Pb₂TlPt₃Yb₃ (Amm2) was studied in r2SCAN meta-GGA, where its calculated band gap with SOC equals 0.00 eV. MnCaLi₂Cl₈ (P1̄) was studied in HSE06 hybrid DFT, where its calculated E_g equals 1.62 eV. Within r2SCAN meta-GGA, AuTa (Cmcm) (in the TaPt lattice) is found to have a minimum optical phonon frequency ω_min at the Γ point (imaginary modes negative) of 64.71 cm-1. Within r2SCAN+rVV10, rubidium tetrathiotungstate (Pnma) is found to have an average Bader charge of Rb of 0.84 e, an average Bader charge of W of 1.82 e and an average Bader charge of S of -0.87 e.